Compound, Symmetry, Theory, Volume of the conventional unit cell (hexagonal axes) [Å³], Number of formula units Z, Volume per atom [Å³]
Mg3Ag2Zn7, R-3m, DFT-r2SCAN, 592.6, 3, 16.46